Computed values

According to vdW-DF3-opt1, GaN (space group P42/mnm) has a cell volume V (Z = 4) of 95.99 Å³.
According to PBEsol, BaPtGa3 (space group I4mm) has a volume of the conventional unit cell (10 atoms) of 212.6 Å³.
At the PET-OMat-S (machine-learned potential) level, the bismuth selenide Bi4Se3 (space group R-3m) shows a unit cell volume (hexagonal axes, 21 atoms) of 663.9 Å³.
According to rev-vdW-DF2, the niobium tungsten sulfide NbWS4 (space group Pm) has a unit-cell volume of 110.9 Å³, a number of atoms in the cell of 6 and a volume per atom of 18.48 Å³.